Calculations on the (100) surface of RhSnSbO6 [Cmmm] with r2SCAN meta-GGA yield a surface ionization potential of 6.26 eV. Calculations on SrPdAg [P-6m2] with HSE06 hybrid DFT yield a density of states within about 0.2 eV of the Fermi energy of 0.282 states/eV per atom and a mean carrier speed at the Fermi energy of 9.577 10⁵ m/s. Calculations on rhombohedral aluminum carbide with PBEsol on HSE06 bands + spin-orbit coupling yield an isotropically averaged electron mobility μe at 300 K of 269.3 cm²/(V s), an electron mobility (⊥ c, 300 K) of 337.3 cm²/(V s), an electron mobility parallel to c at 300 K of 133.4 cm²/(V s), an electron mobility parallel to the applied stress at 300 K of 337.3 cm²/(V s), an average electron mobility perpendicular to the stress at 300 K of 235.3 cm²/(V s) and an isotropically averaged hole mobility (T = 300 K) of 23.64 cm²/(V s). With r2SCAN+rVV10, we obtain for triclinic CoPaTe2 [P1, #1] a formation energy relative to the convex hull of 101 meV per atom, a cohesive energy (E_coh) of 4.90 eV atom⁻¹, a crystal density of 8.66 g/cm³ and a spin-orbit-corrected formation energy per atom of -0.671 eV atom⁻¹.